First-principles data

When Ba3Np2PuO9 in P-3m1 is calculated with r²SCAN+U, the hull distance is 44 meV per atom and the density ρ is 8.09 g/cm3.